Zn₅TiMg₄ (P4/mmm, No. 123) by DFT (r2SCAN) -> unit cell volume 168.3 Å³, number of atoms in the cell 10